First-principles data

According to DFT-r2SCAN, CuHg2BS4 (I-4) has an average on-site harmonic force constant for copper of 61 N/m, an average on-site harmonic force constant for mercury of 67 N/m, an average on-site harmonic force constant for boron of 198 N/m and an average on-site harmonic force constant for sulfur of 162 N/m. At the G0W0@r2SCAN level, NaLiTi2H2F12 (C2/c) shows a lowest direct Eg^QP (G0W0 from r2SCAN) of 9.26 eV and a ΔEg (direct minus fundamental, G0W0 from r²SCAN) of 0.00 eV. At the DFT-r2SCAN level, CaWN3 (C2/m) shows a Pugh's ductility index (B/G) of 2.89, a speed of longitudinal sound waves of 5.47 km/s, a transverse wave speed cT of 2.66 km/s, a Debye velocity of 2.99 km/s, a Debye temperature of 366 K and a glass limit of κ_lat of 1.0 W/m·K. According to DFT-HSE06, BaCu4VO(PO4)4 (P42_12) has a highest Cu on-site moment magnitude within atom-centered spheres of 0.76 μB and a highest V on-site moment magnitude within atom-centered spheres of 0.72 μB.